Computed values

Calculations on niobium (space group Fd-3m) with PBEsol yield a cell volume V of 437.2 Å³, a number of atoms in the cell of 24 and a volume per atom of 18.22 Å³. With PBEsol, we obtain for RbIF (space group I4/mmm) a cell volume V of 356.1 Å³, a number of atoms in the cell of 12 and a volume per atom of 29.68 Å³. With PET-OMAD-S (machine-learned potential), we obtain for Mg4Ag3Au (space group Im-3m) a cell volume V (Z = 2) of 280.3 Å³. With r2SCAN+rVV10, we obtain for CsInBr3 (space group Fm-3m) a cell volume V (40 atoms) of 1479 Å³ and a volume per atom of 36.98 Å³. With r2SCAN, we obtain for SrHOBr (space group P63mc) a cell volume V of 161.4 Å³ and a number of atoms in the cell of 8. With r2SCAN, we obtain for HfTi7N8 (space group Fm-3m) a cell volume V of 625.3 Å³ and a number of atoms in the cell of 64. Calculations on La3Y13 (space group Amm2) with r2SCAN yield a cell volume V (Z = 2) of 1108 Å³. Calculations on CrMn2Ni (space group Fm-3m) with r2SCAN (remark: doubtful) yield a cell volume V (Z = 4) of 204.2 Å³. Calculations on LiMo2O4 (space group P21/c) with r2SCAN yield a cell volume V of 139.7 Å³, a number of atoms in the cell of 14 and a volume per atom of 9.980 Å³. With r2SCAN, we obtain for Y5Si3 (space group P63/mcm) a cell volume V of 396.2 Å³, a number of formula units Z of 2 and a volume per atom of 24.76 Å³. Calculations on Zr2InC MAX phase (space group P63/mmc) with LDA yield a cell volume V (8 atoms) of 140.1 Å³. With PBEsol, we obtain for Mg4Nb2Pd3Au3 (space group I4/mmm) a cell volume V of 390.2 Å³ and a number of formula units Z of 2. Calculations on LiRaCl3 (space group P4/mbm) with HSE06 yield a cell volume V of 246.2 Å³, a number of atoms in the cell of 10 and a volume per atom of 24.62 Å³. With LAK, we obtain for gadolinium oxide (space group P6/mmm) a cell volume V of 100.2 Å³, a number of atoms in the cell of 5 and a volume per atom of 20.04 Å³. With HSEsol, we obtain for Cu8In4Al4SbTe15 (space group P1) a cell volume V (Z = 1) of 897.3 Å³. Calculations on La3InO6 (space group R3) with r2SCAN yield a cell volume V (hexagonal axes) of 484.2 Å³ and a number of atoms in the cell of 30. Calculations on Mg2Zn3S4Se (space group I-4m2) with PET-OMat-S (machine-learned potential) yield a cell volume V of 439.9 Å³, a number of formula units Z of 2 and a volume per atom of 22.00 Å³. Calculations on W2IrCo (space group Pmmm) with TM yield a cell volume V of 55.78 Å³, a number of formula units Z of 1 and a volume per atom of 13.95 Å³. With r2SCAN, we obtain for Li2PrNpO2Se2 (space group P4mm) a cell volume V of 146.5 Å³ and a number of atoms in the cell of 8. Calculations on VNiAl2 (space group P4/mmm) with r2SCAN yield a cell volume V (Z = 1) of 52.64 Å³ and a volume per atom of 13.16 Å³. Calculations on MgVN2 (space group R-3m) with HSE06 yield a cell volume V (hexagonal axes, Z = 3) of 107.4 Å³ and a volume per atom of 8.953 Å³. Calculations on Pb2CdSnTe4 (space group P2/m) with r2SCAN yield a cell volume V of 259.6 Å³, a number of formula units Z of 1 and a volume per atom of 32.46 Å³. Calculations on KInCl3 (space group R-3) with r2SCAN+rVV10 yield a cell volume V (hexagonal axes, Z = 6) of 929.7 Å³. Calculations on TiAl5 (space group C2/m) with EAM (force field) yield a cell volume V of 198.7 Å³ and a number of formula units Z of 2. Calculations on Sr2Pd2TeSeO12 (space group C2) with r2SCAN yield a cell volume V of 489.8 Å³ and a number of formula units Z of 2. Calculations on WAu5 (space group Cmmm) with HSE06 yield a cell volume V of 205.8 Å³ and a number of atoms in the cell of 12. With r2SCAN, we obtain for Ru2PtNi (space group P3m1) a cell volume V of 53.60 Å³ and a number of formula units Z of 1. With GFN1-xTB (tight binding), we obtain for Pb4SSe2Te (space group Cmmm) a cell volume V of 418.3 Å³ and a number of formula units Z of 2. With PET-MAD-S 1.6 (machine-learned potential), we obtain for Ra2YAsO6 (space group Fm-3m) a cell volume V of 576.6 Å³, a number of atoms in the cell of 40 and a volume per atom of 14.42 Å³. With GFN1-xTB (tight binding), we obtain for In3Al2P4Sb (space group R3m) a cell volume V (hexagonal axes) of 764.9 Å³ and a number of formula units Z of 3. With PET-OMat-S+D3(BJ) (machine-learned potential), we obtain for CdI2-type tin diselenide a cell volume V of 77.24 Å³, a number of formula units Z of 1 and a volume per atom of 25.75 Å³. Calculations on spinel Lu2MgS4 with SevenNet-l3i5 (machine-learned potential) yield a cell volume V (Z = 8) of 1332 Å³ and a volume per atom of 23.78 Å³.